Benchmark for jacobsite (MnFe2O4)

Curie-Weiss temperature: experiment: 580 K (spinel, polycrystal, magnetic susceptibility) | calculated: r2SCAN meta-GGA -1000 K
Curie temperature: experiment: 573 K (spinel, about 20% inverse); 570 K (jacobsite); 603 K (spinel, bulk); 575 K | calculated: r2SCAN meta-GGA 668 K
Thermal expansion at 300 K: experiment: 12.5 10⁻⁶/K (298 to 1073 K); 12.11 10⁻⁶/K (spinel) | calculated: r2SCAN+U 6.4 10⁻⁶/K; r2SCAN+U, quasi-harmonic to first order 6.4 10⁻⁶/K; r2SCAN+U+rVV10 6.1 10⁻⁶/K; r2SCAN+U+rVV10, quasi-harmonic to first order 6 10⁻⁶/K
Bulk modulus: experiment: 185 GPa (spinel) | calculated: r2SCAN meta-GGA 171 GPa; HSE06 hybrid DFT 175 GPa; HSEsol 185 GPa; revPBE 142 GPa; r2SCAN0 188 GPa; DFT (PBE) 152 GPa; PBE0 176 GPa; r2SCAN+U 172 GPa; PBE+U 150 GPa; PET-OMat, Reuss's bound at 300 K, on a structure that the potential relaxed and DFT didn't 147 GPa; r2SCANh 179 GPa; r2SCAN+U, Reuss's bound at 300 K 166 GPa; BEEF-vdW 143 GPa; B3LYP 164 GPa
Heat capacity at 300 K: experiment: 149.22 J/(mol K) (heat capacity, 298 K) | calculated: r2SCAN+U 138.6 J/(K mol MnFe2O4); r2SCAN+U+rVV10, quasi-harmonic to first order, at constant pressure, with the electrons' part, if any 137.9 J/(K mol MnFe2O4); r2SCAN+U, quasi-harmonic to first order, at constant pressure, with the electrons' part, if any 138.6 J/(K mol MnFe2O4)